trigonal Th<sub>2</sub>N<sub>2</sub>S (space group P-3m1) by DFT-r2SCAN -> electron–LO-phonon coupling constant α<sub>e</sub> 1.23, electron polaron binding energy 75 meV, m*<sub>pol</sub> (electron) 0.88 mₑ, Fröhlich polaron coupling constant for holes 1.59, h⁺ polaron binding energy 97 meV, mean longitudinal optical phonon energy 61 meV
tetragonal ZnGaAlTe<sub>4</sub> (space group I-4) by r2SCAN+rVV10 and r2SCAN -> electron–LO-phonon coupling constant α<sub>e</sub> 0.394, electron polaron binding energy 11 meV, m*<sub>pol</sub> (electron) 0.41 mₑ, Fröhlich polaron coupling constant for holes 0.508, h⁺ polaron binding energy 14 meV
Ba2CdSe3 (space group Pnma) by r2SCAN+rVV10 and r2SCAN -> electron–LO-phonon coupling constant α<sub>e</sub> 1.28, electron polaron binding energy 28 meV, m*<sub>pol</sub> (electron) 0.33 mₑ, Fröhlich polaron coupling constant for holes 2.35, h⁺ polaron binding energy 52 meV, m<sub>pol</sub> (holes) 1.5 mₑ
rhombohedral potassium hexafluoroarsenate (space group R-3) by DFT-r2SCAN -> electron–LO-phonon coupling constant α<sub>e</sub> 6.50, Fröhlich polaron coupling constant for holes 20.7, mean longitudinal optical phonon energy 33 meV
irarsite (IrAsS) (space group P2<sub>1</sub>3) by DFT-r2SCAN -> electron–LO-phonon coupling constant α<sub>e</sub> 0.208, electron polaron binding energy 7.0 meV, m*<sub>pol</sub> (electron) 0.65 mₑ, Fröhlich polaron coupling constant for holes 0.203, h⁺ polaron binding energy 6.9 meV, m<sub>pol</sub> (holes) 0.60 mₑ
tetragonal MgGa<sub>2</sub>SnAs<sub>4</sub> (space group I-42m) by r2SCAN+rVV10 and r2SCAN -> electron–LO-phonon coupling constant α<sub>e</sub> 0.081, electron polaron binding energy 2.7 meV, m*<sub>pol</sub> (electron) 0.065 mₑ, Fröhlich polaron coupling constant for holes 0.202, h⁺ polaron binding energy 6.7 meV, mean longitudinal optical phonon energy 33 meV
Ca4AsNSe (space group I4mm) by DFT-r2SCAN -> electron–LO-phonon coupling constant α<sub>e</sub> 1.49, electron polaron binding energy 51 meV, m*<sub>pol</sub> (electron) 0.54 mₑ, Fröhlich polaron coupling constant for holes 1.75, h⁺ polaron binding energy 60 meV, m<sub>pol</sub> (holes) 0.86 mₑ
monoclinic sodium selenite (space group P2<sub>1</sub>/c) by DFT-r2SCAN -> electron–LO-phonon coupling constant α<sub>e</sub> 4.70, electron polaron binding energy 232 meV, Fröhlich polaron coupling constant for holes 5.70, mean longitudinal optical phonon energy 46 meV
trigonal ordered Ga<sub>0.5</sub>Al<sub>0.5</sub>Se<sub>0.5</sub>S<sub>0.5</sub> (space group P3m1) by r2SCAN+rVV10 and r2SCAN -> electron–LO-phonon coupling constant α<sub>e</sub> 0.587, electron polaron binding energy 25 meV, m*<sub>pol</sub> (electron) 0.59 mₑ, Fröhlich polaron coupling constant for holes 0.806, h⁺ polaron binding energy 34 meV, m<sub>pol</sub> (holes) 0.71 mₑ
tetragonal Ba<sub>2</sub>Ca<sub>2</sub>Bi<sub>2</sub>S (space group I4/mmm) by r2SCAN+rVV10 and r2SCAN -> electron–LO-phonon coupling constant α<sub>e</sub> 0.952, electron polaron binding energy 16 meV, m*<sub>pol</sub> (electron) 0.27 mₑ, mean longitudinal optical phonon energy 16 meV
hexagonal sodium phosphide (space group P6<sub>3</sub>/mmc) by DFT-r2SCAN -> electron–LO-phonon coupling constant α<sub>e</sub> 0.606, electron polaron binding energy 18 meV, m*<sub>pol</sub> (electron) 0.16 mₑ, Fröhlich polaron coupling constant for holes 2.17, h⁺ polaron binding energy 66 meV, m<sub>pol</sub> (holes) 4.5 mₑ
orthorhombic molybdenum difluoride dioxide (space group Cmcm) by r2SCAN+rVV10 and r2SCAN -> electron–LO-phonon coupling constant α<sub>e</sub> 1.81, electron polaron binding energy 153 meV, m*<sub>pol</sub> (electron) 1.6 mₑ, mean longitudinal optical phonon energy 83 meV
La2SiO5 (space group P21/c) by DFT-r2SCAN -> electron–LO-phonon coupling constant α<sub>e</sub> 3.43, electron polaron binding energy 214 meV, m*<sub>pol</sub> (electron) 2.4 mₑ, mean longitudinal optical phonon energy 59 meV
orthorhombic Y<sub>3</sub>BiO<sub>7</sub> (space group Cmcm) by DFT-r2SCAN -> electron–LO-phonon coupling constant α<sub>e</sub> 2.33, electron polaron binding energy 137 meV, m*<sub>pol</sub> (electron) 1.1 mₑ, Fröhlich polaron coupling constant for holes 3.87, h⁺ polaron binding energy 237 meV, mean longitudinal optical phonon energy 57 meV
trigonal BaSi<sub>4</sub>O<sub>9</sub> (space group P321) by DFT-r2SCAN -> electron–LO-phonon coupling constant α<sub>e</sub> 3.11, electron polaron binding energy 201 meV, m*<sub>pol</sub> (electron) 1.3 mₑ, Fröhlich polaron coupling constant for holes 6.56, mean longitudinal optical phonon energy 61 meV
In4Sn3O12 (space group P1) by DFT-r2SCAN -> electron–LO-phonon coupling constant α<sub>e</sub> 1.21, electron polaron binding energy 69 meV, m*<sub>pol</sub> (electron) 0.25 mₑ, mean longitudinal optical phonon energy 56 meV
cubic Ca<sub>3</sub>AsN (space group Pm-3m) by DFT-r2SCAN -> electron–LO-phonon coupling constant α<sub>e</sub> 1.13, electron polaron binding energy 42 meV, m*<sub>pol</sub> (electron) 0.43 mₑ, Fröhlich polaron coupling constant for holes 1.09, h⁺ polaron binding energy 40 meV, m<sub>pol</sub> (holes) 0.46 mₑ
hydrohalite (NaCl·2H<sub>2</sub>O) by r2SCAN+rVV10 and r2SCAN -> electron–LO-phonon coupling constant α<sub>e</sub> 3.04, electron polaron binding energy 141 meV, m*<sub>pol</sub> (electron) 0.90 mₑ, Fröhlich polaron coupling constant for holes 15.4, mean longitudinal optical phonon energy 45 meV
monoclinic yttrium oxyfluoride (space group P2<sub>1</sub>/c) by DFT-r2SCAN -> electron–LO-phonon coupling constant α<sub>e</sub> 2.41, electron polaron binding energy 165 meV, m*<sub>pol</sub> (electron) 0.88 mₑ, mean longitudinal optical phonon energy 66 meV
cubic ordered GaAs<sub>0.875</sub>P<sub>0.125</sub> (space group F-43m) by DFT-r2SCAN -> electron–LO-phonon coupling constant α<sub>e</sub> 0.064, electron polaron binding energy 2.4 meV, m*<sub>pol</sub> (electron) 0.065 mₑ, Fröhlich polaron coupling constant for holes 0.155, h⁺ polaron binding energy 5.8 meV, m<sub>pol</sub> (holes) 0.40 mₑ
BaMg2Ga2N4 (space group Cm) by DFT-r2SCAN -> electron–LO-phonon coupling constant α<sub>e</sub> 0.901, electron polaron binding energy 52 meV, m*<sub>pol</sub> (electron) 0.29 mₑ, Fröhlich polaron coupling constant for holes 2.28, h⁺ polaron binding energy 133 meV, m<sub>pol</sub> (holes) 3.4 mₑ
hexagonal barium aluminate (space group P6<sub>3</sub>) by DFT-r2SCAN -> electron–LO-phonon coupling constant α<sub>e</sub> 3.40, electron polaron binding energy 151 meV, m*<sub>pol</sub> (electron) 0.96 mₑ, Fröhlich polaron coupling constant for holes 13.4, mean longitudinal optical phonon energy 42 meV
tetragonal ordered Mg<sub>0.25</sub>Zn<sub>0.75</sub>Se (space group I-42m) by DFT-r2SCAN -> electron–LO-phonon coupling constant α<sub>e</sub> 0.468, electron polaron binding energy 15 meV, m*<sub>pol</sub> (electron) 0.16 mₑ, Fröhlich polaron coupling constant for holes 1.06, h⁺ polaron binding energy 35 meV, m<sub>pol</sub> (holes) 1.1 mₑ
hexagonal tungsten dinitride (space group P6<sub>4</sub>22) by DFT-r2SCAN -> electron–LO-phonon coupling constant α<sub>e</sub> 0.370, electron polaron binding energy 49 meV, m*<sub>pol</sub> (electron) 0.33 mₑ, Fröhlich polaron coupling constant for holes 0.734, h⁺ polaron binding energy 98 meV
tetragonal potassium pentafluoroaluminate (space group P4/mmm) by DFT-r2SCAN -> electron–LO-phonon coupling constant α<sub>e</sub> 5.43, electron polaron binding energy 246 meV, m*<sub>pol</sub> (electron) 3.2 mₑ, Fröhlich polaron coupling constant for holes 16.5, mean longitudinal optical phonon energy 42 meV
monoclinic silica (space group Cm) by DFT-r2SCAN -> electron–LO-phonon coupling constant α<sub>e</sub> 2.15, electron polaron binding energy 216 meV, m*<sub>pol</sub> (electron) 1.0 mₑ, Fröhlich polaron coupling constant for holes 31.9, mean longitudinal optical phonon energy 98 meV
monoclinic Y<sub>4</sub>N<sub>2</sub>Se<sub>2</sub>S (space group C2/m) by DFT-r2SCAN -> electron–LO-phonon coupling constant α<sub>e</sub> 1.72, electron polaron binding energy 77 meV, m*<sub>pol</sub> (electron) 1.2 mₑ, Fröhlich polaron coupling constant for holes 1.72, h⁺ polaron binding energy 78 meV, m<sub>pol</sub> (holes) 1.3 mₑ
cubic titanium pyrophosphate (space group Pa-3) by DFT-r2SCAN -> electron–LO-phonon coupling constant α<sub>e</sub> 3.61, electron polaron binding energy 339 meV, mean longitudinal optical phonon energy 89 meV
rhombohedral Ga<sub>3</sub>O<sub>3</sub>(PO<sub>4</sub>) (space group R3m) by DFT-r2SCAN -> electron–LO-phonon coupling constant α<sub>e</sub> 1.70, electron polaron binding energy 124 meV, m*<sub>pol</sub> (electron) 0.49 mₑ, mean longitudinal optical phonon energy 71 meV
monoclinic KLiSi<sub>2</sub>O<sub>5</sub> (space group P2<sub>1</sub>) by DFT-r2SCAN -> electron–LO-phonon coupling constant α<sub>e</sub> 3.42, electron polaron binding energy 181 meV, m*<sub>pol</sub> (electron) 1.1 mₑ, mean longitudinal optical phonon energy 51 meV
Dy3CuSiS7 (space group P63) by DFT-r2SCAN -> electron–LO-phonon coupling constant α<sub>e</sub> 1.45, electron polaron binding energy 46 meV, m*<sub>pol</sub> (electron) 0.95 mₑ, Fröhlich polaron coupling constant for holes 1.90, h⁺ polaron binding energy 60 meV, m<sub>pol</sub> (holes) 1.7 mₑ
Rb2(N3)I (space group P4/mbm) by r2SCAN+rVV10 and r2SCAN -> electron–LO-phonon coupling constant α<sub>e</sub> 4.39, electron polaron binding energy 89 meV, mean longitudinal optical phonon energy 19 meV